First-principles data

Ba2Zn11Mn2As2Te6Se6 (space group P-4m2) by r2SCAN+rVV10 => unit cell volume 736.3 Å³, number of formula units Z 1
ZnCo4O5 (space group I-4) by DFT (r2SCAN) => unit cell volume (Z = 2) 231.2 Å³
TiWGeC (space group P6_3mc) by DFT (r2SCAN) => unit cell volume 105.5 Å³, number of formula units Z 2
tantalum oxytriiodide (space group C2/m) by r2SCAN+rVV10 => unit cell volume (20 atoms) 620.6 Å³